Mo49.2Ru32.8B18 (amorphous, metallic glass) by measurement -> Sommerfeld coefficient 3.1 ×10⁻⁴ k_B/K per atom